Computed values

We ran r2SCAN on BiTi₂KTe (No. 107) and found that its unit cell volume (Z = 2) is 300.6 Å³. When Pb₃Sr (No. 221) is calculated with SCAN, the volume of the unit cell (Z = 1) is 123.6 Å³. When AuSr₂O₃ (No. 12) is calculated with r2SCAN+rVV10, the conventional cell volume (Z = 4) is 383.0 Å³. When Lu2FeAl3 (R-3m) is calculated with r2SCAN, the unit cell volume (hexagonal axes) is 329.0 Å³ and the number of formula units Z is 3. When SnY₂Se₄ (No. 12) is calculated with HSE06, the cell volume is 416.8 Å³ and the number of atoms in the cell is 14. We ran r2SCAN+rVV10 on Al₂ZnW (No. 119) and found that its unit cell volume (Z = 2) is 115.3 Å³ and its volume per atom is 14.42 Å³. When AlMgLiF₆ (No. 102) is calculated with HSE06, the unit-cell volume (Z = 2) is 182.5 Å³. When Mo₂YSi₂C (No. 123) is calculated with PBEsol, the volume of the conventional unit cell (6 atoms) is 91.59 Å³ and the volume per atom is 15.27 Å³. When Y₄SeTe₅ (No. 12) is calculated with PBEsol, the unit cell volume (20 atoms) is 642.2 Å³. When Zn₆S₃Se₂Te (No. 156) is calculated with MACE-MPA-0 (machine-learned potential), the volume of the conventional unit cell is 274.6 Å³ and the number of formula units Z is 1. When hexagonal close-packed Ta is calculated with PET-OMat-S (machine-learned potential), the volume of the unit cell is 37.53 Å³, the number of atoms in the cell is 2 and the volume per atom is 18.77 Å³. When Mo₄Nb₃Li₃B₂₀ (No. 44) is calculated with r2SCAN, the unit cell volume (Z = 2) is 518.4 Å³. We ran r2SCAN on SnAuHgKTe₄ (No. 5) and found that its unit cell volume is 1182 Å³ and its number of formula units Z is 4. When Sc4As3Se (Cmmm) is calculated with r2SCAN, the unit cell volume (Z = 2) is 327.4 Å³ and the volume per atom is 20.46 Å³. When PdLi₂Br₄ (No. 87) is calculated with r2SCAN, the volume of the unit cell is 364.4 Å³ and the number of atoms in the cell is 14. We ran r2SCAN+SOC on Sn₂F₃I (No. 63) and found that its volume of the conventional unit cell is 553.4 Å³, its number of atoms in the cell is 24 and its volume per atom is 23.06 Å³. When Hf8Sn (I4/mmm) is calculated with r2SCAN, the unit cell volume is 398.0 Å³, the number of atoms in the cell is 18 and the volume per atom is 22.11 Å³. When Cr₂Ti₃N₅ (No. 12) is calculated with r2SCAN, the cell volume V is 184.8 Å³ and the number of formula units Z is 2. When Ta2VO6 (P42/mnm) is calculated with r2SCAN, the cell volume is 207.4 Å³ and the number of formula units Z is 2. We ran r2SCAN on Zr₃CP (No. 63) and found that its cell volume V is 333.4 Å³ and its number of formula units Z is 4. When RhFeTi₄ (No. 123) is calculated with r2SCAN, the unit cell volume (6 atoms) is 87.83 Å³ and the volume per atom is 14.64 Å³. We ran PET-MAD-S 1.6 (machine-learned potential) on Rh (Fm-3m) and found that its volume of the unit cell (4 atoms) is 55.01 Å³. When MoNa₄O₅ (No. 79) is calculated with r2SCAN, the volume of the unit cell is 247.8 Å³ and the number of atoms in the cell is 20. When ZnHgBe₂Te₄ (No. 25) is calculated with HSE06, the cell volume V (8 atoms) is 215.1 Å³ and the volume per atom is 26.88 Å³. We ran PBEsol on BiScTe (No. 129) and found that its unit cell volume is 158.5 Å³ and its number of formula units Z is 2. We ran SCAN on rock-salt SrTe (Fm-3m) and found that its volume of the conventional unit cell is 296.8 Å³ and its number of formula units Z is 4. We ran LDA on RuNiMo (No. 187) and found that its volume of the unit cell (Z = 1) is 38.89 Å³. When SnLa₃ (No. 221) is calculated with r2SCAN+rVV10, the volume of the conventional unit cell is 125.8 Å³ and the number of formula units Z is 1. When Al₅InAs₆ (No. 156) is calculated with HSE06, the cell volume is 284.6 Å³, the number of formula units Z is 1 and the volume per atom is 23.72 Å³. We ran r2SCAN on Ti₂NiO₆ (No. 136) and found that its unit cell volume (Z = 2) is 176.9 Å³ and its volume per atom is 9.830 Å³. We ran r2SCAN on AlYSi₂O₇ (No. 5) and found that its unit cell volume (22 atoms) is 240.2 Å³. We ran r2SCAN on NiCo₂Ta (No. 166) and found that its unit-cell volume (hexagonal axes, 36 atoms) is 427.2 Å³.